r2SCAN+SOC predicts that C20H10O2 in C2/c has a spin-orbit-induced spin splitting in the valence band of 0.00 meV, a valence-band spin-splitting strength αv of 0.00 eV Å, a spin-orbit-induced spin splitting in the conduction band of 0.00 meV and a k-linear conduction-band spin-splitting coefficient of 0.00 eV Å.
DFT-r2SCAN predicts that Y2Rh3Si5 in C2/c has an elastic shear modulus of 72 GPa and a Young's modulus (Y) of 186 GPa.
r2SCAN+rVV10 gives Rb2FeCrSe4 in Fddd an energy above hull (E_hull) of 44 meV/atom, a cohesion energy of 3.62 eV atom⁻¹ and a mass per unit volume of 4.21 g/cm3.
DFT-r2SCAN gives As4Te3 in R-3m an electronic density of states near the Fermi level (within about 0.2 eV) of 0.068 states/eV per atom.
r2SCAN+rVV10 predicts that C6H6Cl5NZr in P2_1/c has an average Bader volume of N of 12.7 Å^3, an average Bader volume of H of 5.4 Å^3, an average Bader volume of Zr of 11.8 Å^3, an average Bader volume of C of 10.9 Å^3 and an average Bader volume of Cl of 31.6 Å^3.
DFT-PBEsol gives SrSi2 in P-3m1 a lowest optical-branch frequency at the BZ center (negative for an imaginary mode) of 157.5 1/cm, a ρph(300 K) in the ab plane of 19.06 uOhm cm, a ρph(300 K) along c of 33.77 uOhm cm, a total EPC strength λ of 0.247 and an electron mean free path at 300 K of 13.60 nm.
r2SCAN+SOC gives Sb6O7(SO4)2 in Ccc2 a spin-orbit-induced spin splitting in the valence band of 0.00 meV, a spin-orbit-induced spin splitting in the conduction band of 0.00 meV and a k-linear conduction-band spin-splitting coefficient of 0.05 eV Å.
DFT (LDA) gives K2TeI6 in R-3 (remark: doubtful) a directional harmonic mean hole mass ⟨1/mh*⟩⁻¹ of 1.184 mₑ.
PET-OMAD-S (machine-learned potential) gives Tl3AsSe3 in R3m a ΔHf of -0.26 eV atom⁻¹.
DFT-r2SCAN gives Cs3PuF7 in Cm a minimum Pu–F interatomic distance of 2.20 Å and a minimum Cs–F interatomic distance of 2.90 Å.
DFT-r2SCAN gives Y12Co5Sb in Immm a C44 of 29.5 GPa, a C55 of 33.2 GPa and a C66 of 28.3 GPa.
DFT-HSE06 predicts that Y2CoCrO6 in R-3 has a ΔHf of -2.77 eV atom⁻¹.
r2SCAN+rVV10 with HSE06 band edges gives the cubic TbHg(110)/rhombohedral GaF3(01-12) contact (remark: this method failed a lab check: a barrier's change between two metals on one substrate; 4f levels left out) a Schottky barrier height for electrons of 1.86 eV and a Schottky barrier height for holes of 5.91 eV.
DFT-HSE06 gives Sc3Ir2Sn in P4/mmm an electronic density of states near the Fermi level (within about 0.4 eV) of 0.258 states/eV per atom.
r2SCAN+rVV10 gives orthorhombic Mo2C(010)/monoclinic Ta2O5(110) a d_min (film–substrate) of 2.07 Å and an interface dipole of 0.643 eV.
HSE06+SOC gives negative charge carriers (e⁻) in V2O5 in Cc a Seebeck coefficient α for a doping density of 1e+18/cm³ at 300 K of -552 μV K⁻¹, a Seebeck coefficient α for a doping density of 1e+19/cm³ at 300 K of -355 μV K⁻¹, a Seebeck coefficient α for a doping density of 1e+20/cm³ at 300 K of -170 μV K⁻¹ and a Seebeck coefficient α for a doping density of 1e+21/cm³ at 300 K of -55 μV K⁻¹.